Calculated properties

## NiCl6F2 (C2/m, no. 12)
r²SCAN+U+rVV10 results
Ni 3d contribution to N(EF) in states per eV per Ni atom: 0.31
Cl 3p contribution to N(EF) in states per eV per Cl atom: 0.31
F 2p contribution to N(EF) in states per eV per F atom: 0.22

## MoS2(0001) [P63/mmc]/Al4SiC4(10-10) [P63mc] heterointerface
r²SCAN+rVV10 with HSE06 band edges results
barrier height for holes going from the film to the substrate: 0.17 eV
barrier height for electrons going from the substrate to the film: -0.32 eV

## V2FeCuO7 (C2, no. 5)
r²SCAN+U results
stiffness matrix element C11: 120 GPa
stiffness matrix element C12: 91.9 GPa
stiffness matrix element C13: 105 GPa
stiffness matrix element C22: 149 GPa
stiffness matrix element C23: 96.3 GPa
stiffness matrix element C33: 205 GPa

## NbTa3VC5 (R3m, no. 160)
PET-OMat-S (machine-learned potential) results
arithmetic mean of the Voigt and Reuss shear moduli: 180.1 GPa
Hill Young's modulus EH: 450.7 GPa
second-order elastic constant C11: 528.1 GPa
second-order elastic constant C12: 176.1 GPa
second-order elastic constant C13: 201.7 GPa
second-order elastic constant C33: 503.0 GPa

## Li7O2Cl3 (I4/mmm, no. 139)
PET-OMat-S (machine-learned potential) results
second-order elastic constant C44: 27.59 GPa
ν (Hill average): 0.239
polycrystalline P-wave velocity: 6.339 km/s
polycrystalline shear wave velocity: 3.714 km/s
elastic Debye temperature θD: 523.9 K

## Bi2TeS2 (R-3m, no. 166)
r²SCAN+rVV10 results
volume per atom: 29 A^3/atom

## In6Sn6P2N (C2/m, no. 12)
SG4 results
mean density of states in a window of roughly ±0.4 eV centred on EF: 0.410 states/eV per atom

## Pb8InRb5 (R-3m, no. 166), conduction electrons
HSE06 + SOC results
S at carrier concentration 1e+18 cm⁻³ and T = 300 K: -516 μV K⁻¹
S at carrier concentration 1e+19 cm⁻³ and T = 300 K: -322 μV K⁻¹
S at carrier concentration 1e+20 cm⁻³ and T = 300 K: -155 μV K⁻¹
S at carrier concentration 1e+21 cm⁻³ and T = 300 K: -28 μV K⁻¹

## Ru2MoW3 (Cmmm, no. 65)
PET-OMAD-S (machine-learned potential) results
formation energy from the elements: 0.2 eV atom⁻¹

## Cu3PdRh (Cm, no. 8)
DFT-r2SCAN results
real dielectric function ε1(633 nm): -14
ε2 at 633 nm: 21

## SrCu5Al7 (Imm2)
DFT-r2SCAN results
absorption cross section per unit volume of a small sphere in water from 400 to 700 nm: 10 μm²/μm³
absorption cross section per unit volume of a small sphere in water from 700 to 1350 nm: 4.0 μm²/μm³

## Zn3MgK2F12 (R-3m, no. 166)
DFT-HSE06 results
computed Eg (one spin channel): 7.95 eV

## C5H4F2OS2 (C2/c, no. 15), +0.5% biaxial strain in the (100) plane
HSE06+D3 results
computed band-gap energy: 4.5 eV

## lanthanum titanium oxynitride (LaTiO2N) (P212121, no. 19), O-site F
derived from HSE06+D3, and from a hydrogen-like model (on r²SCAN's band mass), and from the study of a defect (r²SCAN, against HSE06's band edges) results
E_f(ionized donor, EF = E_CBM): 1.45 eV

## Zr4N5 (C2/m, no. 12)
DFT-r2SCAN results
electrical resistivity at 300 K: 88 micro-ohm cm

## PaRb2F7 (C2/c, no. 15)
DFT-r2SCAN results
average Rb vibrational frequency ωav: 82 cm⁻¹
average Pa vibrational frequency ωav: 145 cm⁻¹
average F vibrational frequency ωav: 264 cm⁻¹

## GaAlTa8Ge2 (P422, no. 89), +2.4% biaxial strain in the (001) plane
DFT-HSE06 results
computed band-gap energy: 0.0 eV

## Zn2SnO4(001) [Imma] [spinel (100)]/InGaP2(100) [P-4m2] [zincblende (110)] interface
r²SCAN+rVV10 results
work of separation W_sep: 1.38 J m⁻²
shortest film–substrate distance: 2.18 angstrom
interface dipole potential: -0.534 eV

## GaYLa2 (Cmcm, no. 63)
DFT-r2SCAN results
Y–Ga nearest-neighbor distance: 2.97 angstrom
La–Ga nearest-neighbor distance: 3.17 angstrom

## amorphous C28H26N15Si31 (mass density 2.413 g cm⁻³)
DFT-r2SCAN results
remark: a learned potential made the glass
static relative permittivity: 8.287

## Zn3P2(100) [P42/nmc]/ZnSnP2(110) [I-42d] interface
r²SCAN+rVV10 results
work of separation W_sep: 1.68 J m⁻²
shortest film–substrate distance: 2.30 angstrom
interface dipole potential: -0.0220 eV

## Al4SiC4 (P63mc, no. 186), +1.5% uniaxial strain along [11-20]
DFT-PBEsol results
min. optical phonon freq. at Γ (imag. as negative): 80.38 cm⁻¹
one-third of the trace of the high-frequency dielectric tensor: 7.984
direction-averaged n(0): 2.825

## SnAg2Te2S (Cc, no. 9)
DFT-r2SCAN results
shear modulus: 12 GPa
Young's modulus E: 34 GPa

## sodium tellurite (Na2TeO3) (P21/c, no. 14)
an optimally tuned hybrid with spin-orbit coupling results
computed band-gap energy: 5.4 eV